- Zn6Au3Ca2 (P-62m, No. 189): DFT (r2SCAN) hull distance 44 meV per atom, atomisation energy per atom 2.54 eV/atom, total DOS at the Fermi energy 0.35 per eV per atom, bare Sommerfeld coefficient 9.0 mJ/(mol K²), crystal density 8.34 g/cm^3, formation energy with SOC -0.440 eV/atom